We ran DFT (r2SCAN) on Ba₂UO₂N₂ (space group I4/mmm, no. 139) and found that its mean Bader basin volume (Ba) is 25.1 Å³, its mean Bader basin volume (U) is 14.4 Å³, its mean Bader basin volume (O) is 17.1 Å³ and its mean Bader basin volume (N) is 13.9 Å³.
We ran r2SCAN+rVV10 on Sr₃ScAs₃ (space group Cmce, no. 64) and found that its distance to the next valence band is 0.07 eV.